Simulation summary

Task: estimate the r²SCAN with HSE06 band edges result for the La vacancy in monoclinic Al2 La4 O9 [#14] (4e Wyckoff site, (x, y, z) = (0.17, 0.63, 0.57)) (remark: further charges may be stable).
Answer: zero phonon line (electron capture at charge 0) 3.89 eV, relaxation energy (electron capture at charge 0) 1.48 eV, emission peak if radiative (electron capture at charge 0) 2.41 eV and emission width at 300 K (electron capture at charge 0) 0.86 eV

Q: What does HSE06 hybrid DFT give for hexagonal H1 Sc1 Se1 [#187] (remark: without LO-TO splitting)?
A: The top optical phonon is 1047 cm⁻¹.

Task: estimate the r²SCAN+rVV10 with HSE06 band edges result for orthorhombic PdF$_{4}$(010) on a thortveitite-type Lu$_{2}$Si$_{2}$O$_{7}$(110) substrate.
Answer: valence offset (film less substrate) -1.21 eV and conduction offset (film less substrate) -4.98 eV

Task: estimate the r²SCAN, from the Fermi surface result for tetragonal Ag4 Se5 Te1 [#87].
Answer: mean plasma frequency 3.98 eV